Compound, Space group, Method, Result
C16H12Cl2CoN8, "P-1, No. 2", r2SCAN+rVV10, conventional cell volume (39 atoms) 429.0 Å³; volume per atom 11.00 Å³
CsCl-type RhIn, -, GGA-PBEsol, conventional cell volume 32.59 Å³; number of atoms in the cell 2
TiGeSe3, "P-1, No. 2", r2SCAN+rVV10, conventional cell volume 230.3 Å³; number of atoms in the cell 10; volume per atom 23.03 Å³
CdHgTe2, P-4m2, PBE+D3, conventional cell volume 137.4 Å³; number of atoms in the cell 4
zirconium boride ZrB12, "Fm-3m, No. 225", GGA-PBEsol, conventional cell volume 400.0 Å³; number of formula units Z 4
AgCu, P3m1, EAM (force field), conventional cell volume (Z = 2) 58.23 Å³
intermetallic W4Nb5, "P-3m1, No. 164", GGA-PBEsol, conventional cell volume 149.1 Å³; number of formula units Z 1
MgCdSSe, "R3m, No. 160", GGA-PBEsol, conventional cell volume (hexagonal axes) 303.1 Å³; number of formula units Z 3
strontium europium copper oxide SrEuCuO4, "I4mm, No. 107", r²SCAN, conventional cell volume (Z = 2) 176.3 Å³
Co3Mn, Pm-3m, PET-OMat-S (machine-learned potential), conventional cell volume 41.33 Å³; number of atoms in the cell 4
Zr3B2N2, "P-6m2, No. 187", r²SCAN, conventional cell volume 79.10 Å³; number of atoms in the cell 7; volume per atom 11.30 Å³
Ga2AlBP4, "Pm, No. 6", PET-OMat-S+D3(BJ) (machine-learned potential), conventional cell volume (8 atoms) 142.2 Å³
thallium lead iodide Tl4PbI6, "Pbam, No. 55", GGA-PBEsol, conventional cell volume 830.5 Å³; number of atoms in the cell 22; volume per atom 37.75 Å³
SrPt2GeAl, "I-4m2, No. 119", HSE03, conventional cell volume 200.3 Å³; number of formula units Z 2
GeSe, "C2/m, No. 12", r²SCAN, conventional cell volume 236.4 Å³; number of formula units Z 4; volume per atom 29.55 Å³
FeGeSi, Cmmm, PET-OMat-S (machine-learned potential), conventional cell volume 323.7 Å³; number of atoms in the cell 24
Sr4PBiO, "I4mm, No. 107", GGA-PBEsol, conventional cell volume (14 atoms) 399.6 Å³
C49 TiSi2, "Cmcm, No. 63", HSE, conventional cell volume (Z = 4) 168.1 Å³; volume per atom 14.01 Å³
Rb2Ac3AsS4, "R-3m, No. 166", r2SCAN+rVV10, conventional cell volume (hexagonal axes) 978.9 Å³; number of atoms in the cell 30; volume per atom 32.63 Å³
tin telluride SnTe3, "P4/mmm, No. 123", SCAN, conventional cell volume (Z = 1) 126.5 Å³
PtPd5GeSi2, "Amm2, No. 38", GGA-PBEsol, conventional cell volume (Z = 2) 257.9 Å³
rock-salt YbSe, Fm-3m, OFR2, conventional cell volume 188.8 Å³; number of atoms in the cell 8
BAs, "P63/mmc, No. 194", GFN1-xTB (tight binding), conventional cell volume 68.65 Å³; number of atoms in the cell 4; volume per atom 17.16 Å³
intermetallic MnCuGa, "P63/mmc, No. 194", SevenNet-l3i5 (machine-learned potential), conventional cell volume (Z = 2) 82.52 Å³
lithium osmium oxide LiOsO3, "R-3c, No. 167", r2SCAN+rVV10, conventional cell volume (hexagonal axes) 290.5 Å³; number of formula units Z 6
Rh5Ru2O12, P-1, r²SCAN, conventional cell volume 406.6 Å³; number of atoms in the cell 38; volume per atom 10.70 Å³
La3Al15Ge5O37, "Cc, No. 9", MACE-MPA-0 (machine-learned potential), conventional cell volume 2561 Å³; number of formula units Z 4
intermetallic BaLaZn2Ga2, "P-3m1, No. 164", vdW-DF, conventional cell volume (Z = 1) 164.8 Å³
HfNbCN, "P2/m, No. 10", r2SCAN+D3(BJ), conventional cell volume 90.99 Å³; number of atoms in the cell 8
Y3Sc3Ga2N8, R3m, HISS+SOC, conventional cell volume (hexagonal axes) 569.3 Å³; number of formula units Z 3
Tl6SI4, P4/mnc, r2SCAN+rVV10, conventional cell volume 801.9 Å³; number of atoms in the cell 22; volume per atom 36.45 Å³
strontium nickel fluoride SrNiF4, "Cmcm, No. 63", r2SCAN+U, conventional cell volume 328.3 Å³; number of atoms in the cell 24